Calculated properties

[PBE0] monoclinic gallium oxide, nearest-neighbor V_Ga–Ge_Ga pair: metastable acceptor ionization energy (0/1−) = 2.02 eV, metastable charge-state transition level (1−/2−) referenced to the VBM = 1.94 eV
[HSE06] monoclinic zirconia, nearest-neighbor Sc_Zr–N_O pair: metastable charge-state transition level (1−/2−) referenced to the VBM = 1.88 eV, metastable charge-state transition level (1−/2−) under the CBM = 3.33 eV